{"compound": "Cd2Si2P3As", "space_group": "#5", "method": "HSE06", "computed E_g [eV]": 1.92}